formula, space group, functional, remark, net moment [μB/formula unit]
Ba₆Sb₃O₂, "I4/mmm, No. 139", r²SCAN+rVV10, -, 0.00
Co2NiAg, P21/m, HSE06 hybrid DFT, doubtful: the cell isn't fully relaxed; another spin order may be lower, 5.02
KPbCuCl₆, "C2, No. 5", r²SCAN+rVV10, -, 0.00
BaPdSe, P63/mmc, DFT (PBE), -, 0.00